DFT results

crystal  symmetry  theory  result
Zr3TiBi4  P3m1  r2SCAN meta-GGA  volume of the conventional unit cell 207.8 Å³; number of formula units Z 1; volume per atom 25.98 Å³
Ba2CoGaF9  P21  PBE+U  volume of the conventional unit cell (Z = 2) 394.4 Å³
CoPt4Fe5  Pmmm, No. 47  DFT (PBEsol)  volume of the conventional unit cell (Z = 1) 129.2 Å³; volume per atom 12.92 Å³
CuBa2O2I  P21/m, No. 11  r2SCAN meta-GGA  volume of the conventional unit cell 684.7 Å³; number of formula units Z 4
NaPCO  R3m, No. 160  SevenNet-0 (machine-learned potential)  volume of the conventional unit cell (hexagonal axes, 12 atoms) 271.8 Å³
TaWHfC3  P3m1, No. 156  DFT (PBE)  volume of the conventional unit cell (Z = 1) 67.30 Å³; volume per atom 11.22 Å³
GaLaGe  I41md, No. 109  r2SCAN meta-GGA  volume of the conventional unit cell (Z = 4) 280.7 Å³
Fe2BaP2  I4/mmm, No. 139  SevenNet-l3i5 (machine-learned potential)  volume of the conventional unit cell 181.0 Å³; number of atoms in the cell 10; volume per atom 18.10 Å³
PtCe  Cmcm, No. 63  DFT (PBEsol)  volume of the conventional unit cell (Z = 4) 179.6 Å³
half-Heusler SnPdZr  -  r2SCAN+rVV10  volume of the conventional unit cell (Z = 4) 254.4 Å³
Sn2Pb3S4Se  I4mm, No. 107  PET-OMat-S (machine-learned potential)  volume of the conventional unit cell (20 atoms) 541.2 Å³
ordered Cd0.25Zn0.75Te  P-4m2, No. 115  DFT-LDA  volume of the conventional unit cell 228.2 Å³; number of atoms in the cell 8